[HSE06] ε-CoSi, Al incorporated on the Co sublattice, dopant: Al, 6.25%: theoretical energy of the lowest unoccupied state relative to the highest occupied state = 0.000 eV
[B3PW91] α-BiI, Sn incorporated on the Bi sublattice (site 2 of 4), dopant: Sn, 6.25% (remark: doubtful: the run may have ended in a false, metastable or unconverged electronic or spin state): theoretical energy of the lowest unoccupied state relative to the highest occupied state = 0.000 eV, net spin magnetization integrated over the cell = 0.500 μ_B, largest atomic spin magnetic moment = 0.153 μ_B